Task: estimate the DFT (r2SCAN) result for AgZnAlO3 (P21/m).
Answer: formation energy -1.96 eV/atom

Task: estimate the DFT (r2SCAN) result for Sr4Ru2TaWO12 (P-1).
Answer: formation energy -2.62 eV/atom

Q: What does DFT (r2SCAN) give for KSrHgSb (F-43m, No. 216)?
A: The formation energy is -0.77 eV/atom.

Q: What does r²SCAN+SOC give for GePb3C3Sn (Cm, No. 8)?
A: The formation energy is 1.10 eV/atom.

Task: estimate the hybrid DFT (HSE06) result for ScAgSi (P-6m2).
Answer: formation energy -0.45 eV/atom

Q: What does r²SCAN+U give for LaNp2O6 (P-1, No. 2)?
A: The formation energy is -3.60 eV/atom.

Q: What does r²SCAN+rVV10 give for ordered Cd0.5Zn0.5Te0.5Se0.5 (Cc, No. 9)?
A: The formation energy is -0.64 eV/atom.

Q: What does DFT (r2SCAN) give for Cs2PaF7 (C2/c, No. 15)?
A: The formation energy is -3.77 eV/atom.

Q: What does DFT (r2SCAN) give for Sc2Mn2C3 (C2/m)?
A: The formation energy is -0.40 eV/atom.

Q: What does DFT (LDA) give for ordered RuCoCuAl0.5Ga0.5 (P4mm, No. 99) (remark: doubtful: it includes the strain energy of another functional's geometry)?
A: The formation energy is -0.02 eV/atom.

Task: estimate the DFT (r2SCAN) result for Ba2PdAu3 (Pmm2).
Answer: formation energy -0.76 eV/atom

Q: What does r²SCAN+rVV10 give for C18H16Cl4N2O2 (P-1, No. 2)?
A: The formation energy is -0.15 eV/atom.

Task: estimate the DFT (r2SCAN) result for defect chalcopyrite zinc gallium selenide (I-4, No. 82).
Answer: formation energy -0.77 eV/atom

Q: What does BEEF-vdW, with its ensemble's spread give for rock-salt tantalum nitride?
A: The formation energy is -0.74 eV/atom.
Experimentally, TaN (phase not stated) has a formation enthalpy of -58.2 kcal/mol (298 K).

Task: estimate the hybrid DFT (HSE06) result for SrMg2Cu (R3m, No. 160) (remark: doubtful: it includes the strain energy of another functional's geometry).
Answer: formation energy -0.01 eV/atom

Q: What does r²SCAN+D4 give for V2CAs (P63/mmc)?
A: The formation energy is -0.65 eV/atom.

Q: What does BLYP give for Sc5GaN6 (P2/m, No. 10) (remark: doubtful: it includes the strain energy of another functional's geometry)?
A: The formation energy is -1.54 eV/atom.

Q: What does PET-OMAD-S (machine-learned potential) give for Nb6GaPt (Pm-3, No. 200)?
A: The formation energy is -0.33 eV/atom.

Q: What does RPA@r²SCAN give for LaPtP (P-6m2, No. 187)?
A: The formation energy is -1.41 eV/atom.

Q: What does r²SCAN+rVV10 give for Cs3HI2 (P-3m1, No. 164)?
A: The formation energy is -1.24 eV/atom.

Q: What does SCAN give for TiTe (titanium monotelluride) (P-6m2, No. 187)?
A: The formation energy is -0.69 eV/atom.

Q: What does DFT (r2SCAN) give for Ti2Zn3Si (Pmma, No. 51)?
A: The formation energy is -0.33 eV/atom.

Task: estimate the optPBE-vdW result for Zr2TiCu3 (P4/mmm, No. 123) (remark: doubtful: it includes the strain energy of another functional's geometry).
Answer: formation energy -0.10 eV/atom

Q: What does r²SCAN+rVV10 give for Cu3Pt3Te8 (R-3m, No. 166)?
A: The formation energy is -0.23 eV/atom.